InSr5 (space group C2/m)
functional: r²SCAN
computed band gap: 0.00 eV

AlGaIn2Sb4 (space group R3m)
functional: HSE
computed band gap: 0.46 eV

Ca3Cd2O5 (space group C2/m)
functional: HSE
computed band gap: 3.16 eV

CaGe3S4 (space group Pm), (010) biaxial strain, ε = +2.4%
functional: HSE
computed band gap: 1.18 eV

Cu4HfTe4 (space group I-42m)
functional: HSE
computed band gap: 2.02 eV

alpha-Cd3P2, at the r2SCAN geometry
functional: r²SCAN0
computed band gap: 1.52 eV
observed: band gap = 0.55 eV (tetragonal)

GaPd2Sr5 (space group I4/mcm)
functional: r²SCAN
computed band gap: 0.00 eV

Sr3V1.25Ti0.75O7 (space group I4/mmm), disordered solid solution
functional: HSE
computed band gap: 2.26 eV

CY2 electride (space group R-3m), +1.6% (0001) biaxial strain, out-of-plane dimension fixed
functional: HSE12s
computed band gap: 0.00 eV
observed: unstrained CY2 (R-3m): band gap = 0 eV (metallic, no gap)

AsGePZn (space group I2_12_12_1)
functional: G0W0 with spin-orbit coupling
computed band gap: 1.63 eV

CmPtAs (space group P-6m2)
functional: HSE
computed band gap: 0.00 eV

AgIrSc2 (space group Fm-3m)
functional: PBEsol+SOC
computed band gap: 0.00 eV

BaAu2SnSe2S2 (space group C2)
functional: GW (G0W0 from r²SCAN)
computed band gap: 2.04 eV

Cl2Cs4O (space group I4/mmm)
functional: DD-RSH-CAM
computed band gap: 3.61 eV

CoS6Ta3 (space group P6_322)
functional: HSE
computed band gap: 0.00 eV
observed: band gap = 0 eV (metallic, no gap)

CaGeTe2 (space group P4/mmm)
functional: HSE
computed band gap: 1.07 eV